Computed values

DFT-r2SCAN predicts that Ru2Ir [Cmcm] has a wavelength of the reflectance dip of 670 nm and a reflectivity at the dip wavelength of 64 %.

DFT-r2SCAN predicts that Ti3CuAl3Ge2 [P-62m] has a wavelength of the reflectance dip of 570 nm and a reflectivity at the dip wavelength of 46 %.

DFT-r2SCAN gives Sc3Cu2Zn [P-3m1] a wavelength of the reflectance dip of 500 nm and a reflectivity at the dip wavelength of 35 %.

DFT-r2SCAN gives Mg2Al3B10 [P6/mmm] a wavelength of the reflectance dip of 390 nm and a reflectivity at the dip wavelength of 16 %.